DFT results

compound & space group & method & result \\
\hline
NaNb3O8 & C2/c & DFT (PBEsol) & unit-cell volume (48 atoms) 584.2 Å³ \\
Ti2CSn MAX phase & P63/mmc & DFT-LDA & unit-cell volume 113.1 Å³; number of formula units Z 2; volume per atom 14.14 Å³ \\
Sr$_{4}$PSbICl & P2/m & r2SCAN meta-GGA & unit-cell volume (8 atoms) 286.3 Å³; volume per atom 35.78 Å³ \\
Rh3Co & Pm-3m & PET-OMat-S (machine-learned potential) & unit-cell volume (4 atoms) 53.60 Å³; volume per atom 13.40 Å³ \\
SnIn & Cmme & r2SCAN meta-GGA & unit-cell volume 215.9 Å³; number of formula units Z 4 \\
TiMg & R$\bar{3}$m & PET-OMat-S (machine-learned potential) & unit-cell volume (hexagonal axes) 114.8 Å³; number of formula units Z 3 \\
Zn$_{3}$MgO$_{4}$ & Cmmm & DFT (PBEsol) & unit-cell volume 154.5 Å³; number of formula units Z 2 \\
rock-salt TiC & Fm$\bar{3}$m & DFT (PBEsol) & unit-cell volume (8 atoms) 79.20 Å³ \\